Calculated properties

* Ag2BeF4 (space group P-42m): r²SCAN theoretical density 4.24 g cm⁻³